Simulation summary

DFT-r2SCAN run on YIrF7 in P21/c finished: energy above hull = 0.0 meV/atom, cohesive energy = 4.84 eV/atom, density = 5.40 g/cm³, formation energy with spin-orbit coupling = -2.935 eV/atom, cohesive energy with spin-orbit coupling = 4.78 eV/atom
DFT-r2SCAN run on Co6Ge6Tb in P6/mmm finished: energy of formation = -0.20 eV per atom
r2SCAN+U run on (NixMg1−x)2GeO4 (x = 0.25) in Fd-3m, chemically disordered alloy finished: mean sizes of spin moments in atomic spheres (Ni) = 1.69 μB
DFT-r2SCAN run on CdGa4Sb4Se in R3m finished: lattice thermal conductivity along a at 300 K by the Boltzmann equation in r2SCAN = 12.86 W/(m K), lattice thermal conductivity along b at 300 K by the Boltzmann equation in r2SCAN = 12.86 W/(m K), lattice thermal conductivity along c at 300 K by the Boltzmann equation in r2SCAN = 7.71 W/(m K), free path beyond which half of the heat is carried at 300 K by the Boltzmann equation in r2SCAN = 161.7 nm, mean lattice thermal conductivity with one isotope of each element at 300 K by the Boltzmann equation in r2SCAN = 11.35 W/(m K), share of the heat-carrying phonons' scattering that is by four-phonon collisions at 300 K by the Boltzmann equation in r2SCAN = 16.0 %
DFT-HSE06 run on GeNi4SiSr2 in P-3m1, (10-10) slab, 7.0 Å thick film (remark: doubtful: it includes the strain energy of another functional's geometry) finished: surface energy = 1.39 J/m²
PBE0 run on monoclinic O2Zr, hydrogen in an interstitial position complexed with substitutional calcium on the zirconium site (H_i–Ca_Zr) (remark: the host may rearrange around Ca_Zr–H_i(+1)) finished: transition level above valence band (+1/-1) = 1.49 eV
r2SCAN+U+rVV10 run on F8MoSn2 in P-1 finished: energy above hull = 75 meV/atom, density = 4.84 g/cm³, formation energy with spin-orbit coupling = -2.562 eV/atom
MACE-MPA-0+D3(BJ) (machine-learned potential) run on Al4S3Se in Cm, in the unit cell of Ga4SeS3 (remark: without LO-TO splitting) finished: top optical phonon = 415 cm⁻¹
r2SCAN+D3(BJ) run on SSe3Sn2 in P3m1, in the unit cell of W2SSe3 finished: mean distance to the nearest neighbour = 2.648 Å, mean distance from the Sn site to its 6 nearest neighbours = 2.666 Å
DFT-PBEsol run on AlGa2Ni2 in P-3m1, (0001) in-plane biaxial strain of -1% (remark: without LO-TO splitting) finished: top optical phonon = 376 cm⁻¹
r2SCAN+rVV10 run on Br2Cu2O4Yb3 in I4/mmm finished: net moment = 0.09 μB per atom
r2SCAN+rVV10 run on amorphous Zr54La38Ba8 oxide (remark: a learned potential made the glass) finished: Cahill-Pohl minimum thermal conductivity at 300 K = 0.83 W/(m K), Cahill-Pohl minimum thermal conductivity at high temperature = 0.92 W/(m K), longitudinal speed of sound = 4.92 km/s, transverse speed of sound = 2.54 km/s